Simulation summary

compound, space group, functional, result
Sc3Co8Ga, R3m, r²SCAN, average QTAIM atomic volume of Sc 10.5 Å³; average QTAIM atomic volume of Co 14.2 Å³; average QTAIM atomic volume of Ga 15.7 Å³
AgGaSnSe4, I-4, r2SCAN+rVV10, average QTAIM atomic volume of Ag 23.1 Å³; average QTAIM atomic volume of Ga 14.6 Å³; average QTAIM atomic volume of Sn 21.2 Å³; average QTAIM atomic volume of Se 31.6 Å³
Cd2MnS3, Cm, r²SCAN, average QTAIM atomic volume of Cd 20.3 Å³; average QTAIM atomic volume of Mn 14.5 Å³; average QTAIM atomic volume of S 29.8 Å³
Ni3CoSe6, R3, r²SCAN, average QTAIM atomic volume of Ni 10.8 Å³; average QTAIM atomic volume of Co 10.5 Å³; average QTAIM atomic volume of Se 21.6 Å³
Ca2ZnWO6, C2/m, r²SCAN, average QTAIM atomic volume of Ca 11.8 Å³; average QTAIM atomic volume of Zn 8.4 Å³; average QTAIM atomic volume of W 8.4 Å³; average QTAIM atomic volume of O 12.8 Å³
Pu3Ga, Pm-3m, r²SCAN, average QTAIM atomic volume of Pu 24.4 Å³; average QTAIM atomic volume of Ga 25.1 Å³
KNaBeCl4, P21/m, r2SCAN+rVV10, average QTAIM atomic volume of K 21.0 Å³; average QTAIM atomic volume of Na 9.5 Å³; average QTAIM atomic volume of Be 1.8 Å³; average QTAIM atomic volume of Cl 32.7 Å³
Rh2CrAl, Fm-3m, r²SCAN, average QTAIM atomic volume of Rh 19.3 Å³; average QTAIM atomic volume of Cr 9.8 Å³; average QTAIM atomic volume of Al 5.8 Å³
C8H17NSSi, P-1, r2SCAN+rVV10, average QTAIM atomic volume of N 10.9 Å³; average QTAIM atomic volume of H 7.0 Å³; average QTAIM atomic volume of Si 4.5 Å³; average QTAIM atomic volume of C 12.0 Å³; average QTAIM atomic volume of S 30.8 Å³
K7SrLu2B15O30, R32, r²SCAN, average QTAIM atomic volume of K 20.5 Å³; average QTAIM atomic volume of Sr 18.5 Å³; average QTAIM atomic volume of Lu 12.3 Å³; average QTAIM atomic volume of B 1.6 Å³; average QTAIM atomic volume of O 17.2 Å³
In2SnSb3, Cc, r2SCAN+rVV10, average QTAIM atomic volume of In 28.4 Å³; average QTAIM atomic volume of Sn 32.3 Å³; average QTAIM atomic volume of Sb 41.7 Å³
K2NaBrF2, P4/mmm, r²SCAN, average QTAIM atomic volume of K 20.1 Å³; average QTAIM atomic volume of Na 8.4 Å³; average QTAIM atomic volume of Br 45.5 Å³; average QTAIM atomic volume of F 16.6 Å³